Simulation summary

| crystal | space group | system | functional | result |
|---|---|---|---|---|
| Hg(NH2)Cl | Pmma | calculated at 300 K | r²SCAN+rVV10 | frequency at 90% cumulative lattice thermal conductivity 126 cm⁻¹ |
| Ca2TeF2 | I4/mmm | calculated at 600 K | r²SCAN | frequency at 50% cumulative lattice thermal conductivity 67 cm⁻¹; frequency at 90% cumulative lattice thermal conductivity 265 cm⁻¹ |
| ScAsO3 | R3m | calculated at 600 K | r²SCAN | frequency at 50% cumulative lattice thermal conductivity 52 cm⁻¹; frequency at 90% cumulative lattice thermal conductivity 128 cm⁻¹ |
| thiospinel ZnCr2S4 | - | calculated at 600 K | r²SCAN | frequency at 50% cumulative lattice thermal conductivity 60 cm⁻¹; frequency at 90% cumulative lattice thermal conductivity 158 cm⁻¹ |
| MnTiO3-II | - | calculated at 300 K | r²SCAN+U | frequency at 50% cumulative lattice thermal conductivity 81 cm⁻¹; frequency at 90% cumulative lattice thermal conductivity 228 cm⁻¹ |
| SrTiGeO5 | P2_1/c | calculated at 300 K | r²SCAN | frequency at 50% cumulative lattice thermal conductivity 68 cm⁻¹; frequency at 90% cumulative lattice thermal conductivity 289 cm⁻¹ |
| CrSnO4 | P2_1/c | calculated at 600 K | r²SCAN+U | frequency at 50% cumulative lattice thermal conductivity 87 cm⁻¹; frequency at 90% cumulative lattice thermal conductivity 260 cm⁻¹ |
| cristobalite-type BAsO4 | I-4 | calculated at 600 K | r²SCAN | frequency at 50% cumulative lattice thermal conductivity 94 cm⁻¹; frequency at 90% cumulative lattice thermal conductivity 198 cm⁻¹ |
| BTe | R-3m | calculated at 300 K | r²SCAN+rVV10 | frequency at 50% cumulative lattice thermal conductivity 85 cm⁻¹; frequency at 90% cumulative lattice thermal conductivity 140 cm⁻¹ |
| Sr2(CN2)Cl2 | C2/m | at 300 K | r²SCAN | frequency at 50% cumulative lattice thermal conductivity 57 cm⁻¹; frequency at 90% cumulative lattice thermal conductivity 128 cm⁻¹ |
| CaCoP4O12 | C2/c | calculated at 300 K | r²SCAN+U | frequency at 50% cumulative lattice thermal conductivity 50 cm⁻¹ |
| CaMnGeO4 | Pnma | at 300 K | r²SCAN+U | frequency at 50% cumulative lattice thermal conductivity 55 cm⁻¹; frequency at 90% cumulative lattice thermal conductivity 143 cm⁻¹ |
| NaMnSb | P4/nmm | calculated at 300 K | r²SCAN | frequency at 50% cumulative lattice thermal conductivity 43 cm⁻¹; frequency at 90% cumulative lattice thermal conductivity 102 cm⁻¹ |